First-principles data

rhombohedral In5P2As2Sb in R3m, rhombohedral | rSCAN (remark: doubtful: it includes the strain energy of another functional's geometry) | formation energy per atom: -0.32 eV per atom
NiPd8Pt2 in C2/m | r²SCAN | formation energy per atom: -0.02 eV per atom
Sr2TeSe in R-3m | r2SCAN+rVV10 | cell volume per atom: 33.6 A^3/atom
monoclinic CeKSiSe4 in P21, monoclinic | r2SCAN+rVV10 | energy above hull (E_hull): 0.0 meV per atom | atomization energy per atom: 4.43 eV per atom | crystal density: 4.36 g/cc
cubic Mn4CoCuS8 in F-43m, cubic | r²SCAN | small-sphere absorption in water over the 400–700 nm range: 17 μm²/μm³ | small-sphere absorption in water over the 700–1350 nm range: 12 μm²/μm³
monoclinic InMg2AgSe4 in Cm, monoclinic | HSE06 + spin-orbit coupling | intrinsic charge-carrier density (ni, 600 K): 4.8e+14 per cm³ | intrinsic charge-carrier density (ni, 900 K): 3.7e+16 per cm³
Ca4Bi6O13 in Amm2 | r²SCAN | largest component of the Pockels tensor: 5.86 pm/V | max. electro-optic FOM (n³r): 68.1 pm/V | max. EO figure of merit n³r/εr (εr parallel to the field): 1.65 pm/V
tetragonal PtMnTi2 in P4/mmm, tetragonal | PBEsol + spin-orbit coupling | phonon energy at 50% accumulation of the 77 K electrical resistivity: 9.1 meV
tetragonal SnMnSr4O8 in P4/mmm, tetragonal | r2SCAN+U | formation energy per atom: -2.70 eV per atom
orthorhombic Sn3PtY in Cmmm, orthorhombic | r²SCAN | cell volume per atom: 24.8 A^3/atom
LuAgSn in P-62m | r²SCAN | EPC constant λ: 0.12 | share of the total EPC constant due to the three lowest-frequency phonon branches: 21 % | superconducting transition temperature: 0.00 K | anisotropic superconducting transition temperature: 0.00 K | phonon-enhanced Sommerfeld coefficient: 0.99 mJ/(K² mol of formula units) | density of states at the Fermi level for both spins: 0.12 per eV per atom
tetragonal Pt2NiV in I4/mmm, tetragonal | r²SCAN | ρλ product along the least favorable axis: 14.9 ×10⁻¹⁶ Ω m²